DFT results

Crystal, Symmetry, Functional, Result
MoNa3O4Cl, P4/nmm, PBE+U, unit cell volume 311.4 Å³; number of atoms in the cell 18; volume per atom 17.30 Å³
BeMgPH, P3m1, rSCAN, unit cell volume (Z = 1) 48.31 Å³; volume per atom 12.08 Å³
PtIrMo5Nb, Pmm2, vdW-DF-cx, unit cell volume (Z = 1) 124.5 Å³; volume per atom 15.56 Å³
Ru2La3Si4, C2/m, r2SCAN, unit cell volume 384.5 Å³; number of formula units Z 2
Au2GaSb, R-3m, r2SCAN, unit cell volume (hexagonal axes) 250.0 Å³; number of formula units Z 3
AgCs4PO4, P2_1/c, r2SCAN, unit cell volume 1056 Å³; number of formula units Z 4
ordered NaBr0.25Cl0.75, Pm-3m, SOGGA, unit cell volume (8 atoms) 182.4 Å³; volume per atom 22.80 Å³
hexagonal diamond elemental tin, -, r2SCAN, unit cell volume (4 atoms) 141.4 Å³; volume per atom 35.34 Å³